Computed values

Ru-99 Moessbauer spectrometry of Au1 Ru1 Ta1 (space group #107) was studied in r2SCAN meta-GGA, where its Ru Mössbauer isomer shift with respect to ruthenium metal equals -0.28 mm/s, its Ru Mössbauer quadrupole coupling constant e²qQ equals -1.33 mm/s, its electric field gradient Vzz at Ru equals -17.1 ×10²¹ V/m² and its EFG asymmetry (Ru) equals 0.00.

SmNiIn (space group P-62m) was studied in r2SCAN meta-GGA, where its In 5p electron count per atom (filled states) equals 2.3 and its DOS-weighted average of E − EF over occupied In 5p states equals -2.36 eV.

Cu2 Pt1 Sr1 (space group #59) was studied in r2SCAN meta-GGA, where its imaginary dielectric function ε2 (interband only) at 3 eV equals 7.8 and its imaginary dielectric function ε2 (interband only) at 5 eV equals 4.2.

thortveitite-type In₂Si₂O₇ (010) covered by half-Heusler YPtSb (110) was studied in r2SCAN+rVV10, where its work of separation per unit area equals 2.14 J m⁻², its shortest interfacial contact distance equals 2.11 Å and its interfacial dipole energy equals -0.34 eV.

Ag9 In1 Sn2 (space group #187) was studied in rev-vdW-DF2, where its DOS within ~0.4 eV of EF equals 0.309 states/eV per atom.

Within r2SCAN with spin–orbit coupling, As2 Ca1 Sr2 (space group #72) is found to have a thermoelectric power of the undoped crystal at 900 K with density-of-states scattering of -397 μV/K.

Within DFT (PBEsol), P_{Se} (site 7 of 8) in Cd2 Mg3 Se8 Zn3 (space group #6) (1/16 substitution) (remark: doubtful: the moment doesn't fit the electron count, so bands are partly filled on this k-mesh) is found to have a total spin magnetic moment of the cell of 0.555 μ_B and a largest on-site spin moment of 0.211 μ_B.

Within DFT (PBEsol), Ga1 N2 Sc1 (space group #160) is found to have a theoretical band gap of 2.19 eV.